DFT results

PBEsol predicts that TaNiSi (F-43m) has a volume of the unit cell of 176.6 Å³ and a number of atoms in the cell of 12.
EAM (force field) gives Co2Pd2Ni3 (Cm) a volume of the unit cell of 171.9 Å³ and a number of atoms in the cell of 14.
r²SCAN+D3(BJ) gives ScBr2Cl (P1) a volume of the unit cell of 231.3 Å³ and a number of formula units Z of 2.
PBEsol gives La3ScN2O3 (Cm) a unit-cell volume (18 atoms) of 310.7 Å³.
r²SCAN+U gives FeVMoO7 (P21/c) a conventional cell volume (40 atoms) of 764.8 Å³.
HSE06+D3 gives W4(N2H)(N3)23 (P1) a volume of the conventional unit cell (76 atoms) of 1147 Å³.
r²SCAN gives Mn8Si (R-3m) a volume of the unit cell (hexagonal axes, Z = 3) of 372.9 Å³.
r²SCAN gives Ba3SrNb2O9 (P63/mmc) a volume of the unit cell (30 atoms) of 498.3 Å³ and a volume per atom of 16.61 Å³.
r²SCAN+rVV10 gives PbGe2I6 (R-3m) a cell volume V (hexagonal axes, 27 atoms) of 1015 Å³.
PBEsol predicts that Cs2OsCl3Br3 (Fmm2) has a cell volume (Z = 4) of 1114 Å³.
PET-OMat-S (machine-learned potential) gives Nb4VB6 (Cmmm) a cell volume of 233.7 Å³ and a number of formula units Z of 2.
vdW-DF2 gives Ta2Au3 (P4/nmm) a volume of the unit cell of 193.0 Å³ and a number of formula units Z of 2.
r²SCAN-L predicts that IrPt3 (Pmmm) has a cell volume of 61.56 Å³ and a number of formula units Z of 1.
r²SCAN gives Cd4Hg2SeSTe4 (C222) a conventional cell volume (24 atoms) of 779.1 Å³.
MACE-MPA-0 (machine-learned potential) predicts that Y2CrMnO6 (P-6m2) has a unit cell volume of 129.7 Å³, a number of atoms in the cell of 10 and a volume per atom of 12.97 Å³.
MACE-MPA-0+D3(BJ) (machine-learned potential) predicts that Lu4S4TeSe (C2/m) has a unit cell volume of 508.5 Å³ and a number of formula units Z of 2.
MACE-MPA-0 (machine-learned potential) gives MnCo4Ga3 (Pmmm) a volume of the conventional unit cell (8 atoms) of 95.96 Å³.
r²SCAN+rVV10 gives USb2O6 (P-3m1) a unit cell volume (9 atoms) of 118.3 Å³ and a volume per atom of 13.14 Å³.
r²SCAN+rVV10 predicts that Ba(N3)Cl (P21/m) has a conventional cell volume of 189.6 Å³ and a number of atoms in the cell of 10.
EAM (force field) predicts that Fe5Pt4Co (P4/mmm) has a volume of the unit cell of 124.8 Å³, a number of formula units Z of 1 and a volume per atom of 12.48 Å³.
SevenNet-l3i5 (machine-learned potential) predicts that AuNi4In (P-6m2) has a unit cell volume of 81.89 Å³ and a number of formula units Z of 1.
rev-vdW-DF2 predicts that TaNb3Se8 (Imm2) has a volume of the unit cell of 531.3 Å³, a number of formula units Z of 2 and a volume per atom of 22.14 Å³.
PET-OMat-S (machine-learned potential) predicts that InB3Sb4 (Pmm2) has a unit cell volume of 175.4 Å³ and a number of atoms in the cell of 8.
PBEsol predicts that TiTa2Nb3 (P4/mmm) has a volume of the unit cell of 104.2 Å³ and a number of formula units Z of 1.
MS2 predicts that NdB4 (P4/mbm) has a volume of the conventional unit cell (20 atoms) of 211.2 Å³.
r²SCAN+SOC predicts that ScGa3N4 (P-43m) has a cell volume V of 96.93 Å³, a number of formula units Z of 1 and a volume per atom of 12.12 Å³.
LDA predicts that CaMg2AsN (C2/m) has a conventional cell volume (20 atoms) of 407.2 Å³ and a volume per atom of 20.36 Å³.
HSE06 predicts that Zn5SSe3Te (R3m) has a volume of the conventional unit cell (hexagonal axes) of 708.6 Å³, a number of formula units Z of 3 and a volume per atom of 23.62 Å³.
r²SCAN+rVV10 predicts that C6H3O4N2Cl (P21/c) has a volume of the unit cell of 755.2 Å³ and a number of atoms in the cell of 64.
BLYP predicts that aragonite-type SrCO3 has a unit-cell volume of 278.4 Å³ and a number of atoms in the cell of 20.
HSE06 predicts that RbPbTlBr6 (P312) has a unit cell volume (Z = 1) of 373.3 Å³.
PBE+D3(BJ) gives ZrTiSn2S8 (P2/m) a unit cell volume of 256.2 Å³ and a number of atoms in the cell of 12.